Computed values

When CuSc2 (Pnma) is calculated with DFT (r2SCAN), the colour CIELAB (L*) is 75, the colour CIELAB (a*) is 4, the colour CIELAB (b*) is 4 and the colour CIELAB (C*) is 6.
We ran DFT (r2SCAN) on Au2NiLa5 (Pbam) and found that its colour CIELAB (L*) is 83, its colour CIELAB (a*) is -3, its colour CIELAB (b*) is 13 and its colour CIELAB (C*) is 14.